rubidium zinc bromide (Rb2ZnBr4) (#14); r²SCAN+rVV10 and r²SCAN; strongest infrared line: 211 cm-1; strongest infrared line's intensity: 81.9 km/mol; total infrared intensity: 444 km/mol; highest polar longitudinal frequency: 243 cm-1